Simulation summary

DFT-r2SCAN predicts that α-OsP4 [P21/c] (at 300 K) has a frequency at 50% cumulative lattice thermal conductivity for 100 nm grains of 101 1/cm and a frequency at 90% cumulative lattice thermal conductivity for 100 nm grains of 265 1/cm.

PBEsol+DMFT at 600 K gives Sr3Mn2O7 [I4/mmm] (double counting: following, bands: pbesol, kelvin: 600) a DMFT magnetic-ion character of the band-edge states (lesser of the two edge values, 0 if there is no gap or a broad band defines it) of 59 %.

DFT-r2SCAN gives Ga2Ni5Zn [I4/mmm, No. 139] an imaginary dielectric function ε2 (interband only) at 3 eV of 7.6 and an imaginary dielectric function ε2 (interband only) at 5 eV of 11.

DFT-PBEsol gives the (100) surface of Pu2Rh2In [P4/mbm] (7.4 Å film) an average nearest-neighbor distance ⟨dNN⟩ of 2.703 Å, a slab thickness d between the centres of the outermost atoms of 6.120 Å and a smallest interatomic separation of 2.673 Å.

r2SCAN with HSE06 band edges predicts that a C-site vacancy (V_C) in tetraboron carbide (B4C) [Cm, No. 8] (site 2a: 0.2 0 0.99) has a (1-/2-) CTL above the VBM of 0.53 eV and a (1-/2-) CTL below the CBM of 3.27 eV.

DFT-r2SCAN predicts that K3O8P2Tb [P21/m, No. 11] has a root mean square displacement (RMSD) of P along the crystallographic a axis at 298 K of 0.077 Å, a b-axis RMS displacement of P at 298 K of 0.078 Å, a √⟨u_c²⟩ of P at 298 K of 0.071 Å, a root mean square displacement (RMSD) of O along the crystallographic a axis at 298 K of 0.109 Å, a b-axis RMS displacement of O at 298 K of 0.113 Å and a √⟨u_c²⟩ of O at 298 K of 0.098 Å.

DFT-r2SCAN predicts that Ca4O32TaV8Zr3 [I-42m, No. 121] has a B0 of 153 GPa.

DFT-r2SCAN gives vanadium-site W (W_V) in C4TiVZr2 [R3m, No. 160] (1 of 4 replaced) a lattice parameter a of 3.184 Å, a c of 31.02 Å, a mean dopant-site bond length (CN = 6) of 2.185 Å and a relative change in volume per atom of 0.726 %.